Simulation summary

formula, symmetry, method, result
Li2CaCO4, "I-42m, No. 121", r²SCAN, volume of the unit cell 143.0 Å³; number of atoms in the cell 16
Fe3CoB2, "Cmmm, No. 65", revTPSS, cell volume 207.6 Å³; number of atoms in the cell 24; volume per atom 8.650 Å³
Na2TaNbO6, "Pmm2, No. 25", MACE-MPA-0 (machine-learned potential), unit cell volume 129.0 Å³; number of formula units Z 1
GdIn, "Pm-3m, No. 221", PET-OMat-S (machine-learned potential), conventional cell volume (Z = 1) 55.02 Å³; volume per atom 27.51 Å³
Ruddlesden-Popper Ba3Zr2S7, "P42/mnm, No. 136", optB88-vdW, volume of the conventional unit cell 1286 Å³; number of formula units Z 4
Na2Sr(O2)2, I-42d, r²SCAN, conventional cell volume (28 atoms) 421.1 Å³; volume per atom 15.04 Å³
TiMn2 Laves phase, -, LDA, unit-cell volume (Z = 4) 142.7 Å³
La2Co2Ge, R-3m, r²SCAN, "conventional cell volume (hexagonal axes, Z = 3) 367.3 Å³"